Calculated properties

Formula	Space group	Functional	Result
monoclinic LiRhP₄O₁₂	C2/c, no. 15	HSE06	calculated energy band gap 3.81 eV
orthorhombic PdAgAu₆	Amm2, no. 38	r2SCAN	Vzz at the Pd nucleus 0.53 ×10²¹ V/m²; asymmetry parameter η of the Pd EFG tensor 0.06; absolute value of the nuclear quadrupole coupling constant of palladium 8.45 MHz; position of the highest-frequency peak in the palladium NQR spectrum 2.53 MHz